crystal, space group, system, functional, remark, result
glassy As0.19Sb0.22Se0.59, -, -, r2SCAN+rVV10, a learned potential made the glass, optical dielectric constant 9.73; εs 20.2
AlGaTe3, Cc, -, LDA, -, lowest ω_opt(Γ) (< 0 if imaginary) 31.41 1/cm
Ti3Co2RuSi3, Amm2, -, HSE06, -, calculated Eg 0.00 eV
Ba2AcNpO6, P21/c, -, r2SCAN, -, net magnetization 0.00 μ_B/atom
tetragonal LaB2C2, No. 140, -, r2SCAN, -, spectral width of the hyperbolic regime 0.32 eV; avg. Im ε_inter for λ from 800 to 2500 nm 1.0
monoclinic In2ZrBr6, No. 14, -, r2SCAN+rVV10, -, Vzz at the In nucleus -1.61 ×10²¹ V/m²; EFG asymmetry parameter η at the In site 0.40; absolute value of eQV_zz/h at the indium nucleus 30.0 MHz; maximum indium nuclear quadrupole resonance (NQR) frequency 4.93 MHz; Vzz at the Zr nucleus -0.55 ×10²¹ V/m²; EFG asymmetry parameter η at the Zr site 0.76
cubic Ca3LaAs3, No. 198, -, r2SCAN and r2SCAN+rVV10, -, clamped-ion dielectric permittivity ε(∞) 10.0; ionic dielectric constant ε_ion 12.9; refractive index 3.17; optical birefringence 0.000; below-gap reflectance 0.271; clamped-ion polarisability 32.7 Å³ per formula unit
Y8PtSe3S4, R-3m, -, r2SCAN, -, CIE 1976 lightness 67; CIE a* 1; b* 9; C* (CIELAB color) 9
orthorhombic HfPd6Zn5, No. 65, -, r2SCAN, -, E_f -0.62 eV/atom
orthorhombic Sr2FeScO5, No. 36, -, HSE06, -, maximum magnitude of the atomic-sphere moment μ(Fe) 3.76 μB; maximum magnitude of the atomic-sphere moment μ(O) 0.21 μB
rhombohedral Ti3Ag3S8, No. 166, "V_S^× (next to 1 Ag and 3 Ti), relative to the pure elements, supercell of 28 atoms", PET-OMat-S (machine-learned potential), -, formation enthalpy 2.11 eV
beta-GeSe2, No. 14, "O_Se, Wyckoff position 4e at (0.43, 0.17, 0.4)", r2SCAN+rVV10 with HSE06 band edges, -, "ZPL for capture of a valence-band hole (initial charge state -2) 2.00 eV; relaxation energy E_rel (hole capture, initial charge -2) 0.62 eV; mean phonon energy ħω for hole capture at q = -2 17 meV; classical NMP hole-capture barrier (initial charge state -2) 0.76 eV; luminescence peak if a centre of charge -2 captures a hole radiatively 1.37 eV; full width at half maximum of the emission band at 300 K for hole capture at charge -2 0.43 eV"